Computed values

* ordered Mg$_{0.5}$Zn$_{0.5}$Te (#115), vacant Te site (Va$_\text{Te}$), Δμ at the growth limit of lowest defect ΔH$_f$: r²SCAN+rVV10 with HSE06 band edges (remark: further charges may be stable) defect formation energy at mid-gap 2.49 eV
* NiBiSr$_2$O$_6$ (#87): r²SCAN+U m$_e$* 1.10 m_e
* ordered Cd$_{0.5}$Zn$_{0.5}$S (#156): r2SCAN meta-GGA number of electrons in occupied 4d states per Cd atom 10, mean energy of the filled cadmium 4d states measured from the valence band edge -7.69 eV, number of electrons in occupied 3d states per Zn atom 10, mean energy of the filled zinc 3d states measured from the valence band edge -6.16 eV, number of electrons in occupied 3p states per S atom 5.2, mean energy of the filled sulfur 3p states measured from the valence band edge -2.34 eV
* ReK$_2$OCl$_5$ (#62), (001) slab, Cl termination above O, Cl and Cl: r²SCAN+rVV10 height of occupied surface states above the valence-band maximum (VBM) 0.16 eV, direction-averaged surface stress (tensile positive) 0.0 N/m
* GaNi$_2$LaGe (#129): r2SCAN meta-GGA Ga NQCC (absolute value) 12.3 MHz, highest Ga NQR frequency 6.13 MHz, electric field gradient V$_{zz}$ at Ge 0.54 ×10²¹ V/m², asymmetry parameter η of the Ge EFG tensor 0.00, Ge NQCC (absolute value) 2.54 MHz, highest Ge NQR frequency 0.424 MHz
* Sr2AlNbO6 (Fm-3m): r2SCAN meta-GGA heat of formation -3.3 eV atom⁻¹
* PbBa$_2$O$_2$S$_2$ (#11): MACE-MPA-0 (machine-learned potential) volume 25 Å³/atom
* AlZn$_2$Mg$_3$Y$_3$ (#189): r2SCAN meta-GGA electric field gradient V$_{zz}$ at Y -5.58 ×10²¹ V/m², asymmetry parameter η of the Y EFG tensor 0.83, electric field gradient V$_{zz}$ at Mg 0.17 ×10²¹ V/m², asymmetry parameter η of the Mg EFG tensor 0.64, Mg NQCC (absolute value) 0.798 MHz, highest Mg NQR frequency 0.224 MHz
* Ca5Ge2N6 (C2/c), holes: HSE06 + SOC largest ratio of power factor to scattering time at 300 K 8.8 ×10¹⁰ W/(m K² s), largest ratio of power factor to scattering time at 600 K 15 ×10¹⁰ W/(m K² s), largest ratio of power factor to scattering time at 900 K 18 ×10¹⁰ W/(m K² s)
* ordered ZrVS$_{3.5}$Se$_{0.5}$ (#8): r2SCAN meta-GGA mass per unit volume 3.806 g cm⁻³, mean distance to the closest neighbouring atom 2.400 Å, lattice parameter a 12.09 Å, b-axis lattice constant 7.438 Å, c-axis length 6.892 Å, β (conventional cell) 124.2 degrees
* Li2SrCaSb2 (P-3m1): PBE0 calculated band gap E$_g$ 1.6 eV
* ordered Zr$_3$In$_{0.75}$Ga$_{0.25}$ (#123): r2SCAN meta-GGA worst-axis resistivity scaling figure of merit ρ$_0$ × λ 18.4 ×10⁻¹⁶ Ω m²